First-principles data

| Compound | Space group | Theory | Result |
|---|---|---|---|
| Ti₂MoGe₆ | C222 | GGA-PBEsol | unit cell volume 273.6 Å³; number of formula units Z 2 |
| Pd₄Au | Immm | GGA-PBEsol | unit cell volume (Z = 2) 150.3 Å³ |
| Heusler Pd₂TiSn | - | revPBE+D3 | unit cell volume 255.2 Å³; number of formula units Z 4 |
| HfTiNbSn | P4mm | GGA-PBEsol | unit cell volume 75.79 Å³; number of atoms in the cell 4 |
| TaW | I4₁/amd | GGA-PBE | unit cell volume (Z = 8) 272.2 Å³ |
| MnBr2 | P-3m1 | r2SCAN+U+rVV10 | unit cell volume 315.2 Å³; number of atoms in the cell 12 |
| AlB₃P₂Bi₂ | Cmm2 | r2SCAN-L | unit cell volume (Z = 2) 290.1 Å³ |
| ordered Mg₀.₄Cd₀.₆Se | Cmc2₁ | r2SCAN+rVV10 | unit cell volume 1097 Å³; number of atoms in the cell 40; volume per atom 27.42 Å³ |
| ZrTi2Co | Cmcm | r2SCAN meta-GGA | unit cell volume 268.2 Å³; number of atoms in the cell 16 |
| SbAl2B2As5 | R3m | N12 | unit cell volume (hexagonal axes, 30 atoms) 594.9 Å³ |
| Sc₂Cu₆Al₅ | Pm-3 | r2SCAN meta-GGA | unit cell volume 557.3 Å³; number of atoms in the cell 39 |
| Sr5Cu2N4 | P4/ncc | r2SCAN meta-GGA | unit cell volume (44 atoms) 930.6 Å³; volume per atom 21.15 Å³ |
| ordered LuSe₀.₇₅S₀.₂₅ | R-3m | r2SCAN meta-GGA | unit cell volume (hexagonal axes, 24 atoms) 514.6 Å³; volume per atom 21.44 Å³ |
| NaLi6V8B18F2 | P3m1 | r2SCAN meta-GGA | unit cell volume 334.6 Å³; number of atoms in the cell 35; volume per atom 9.560 Å³ |
| LiCuB₂C₂ | P-3m1 | r2SCAN meta-GGA | unit cell volume (6 atoms) 46.95 Å³ |
| YTiCu₂ | P4/mmm | r2SCAN meta-GGA | unit cell volume 69.13 Å³; number of formula units Z 1; volume per atom 17.28 Å³ |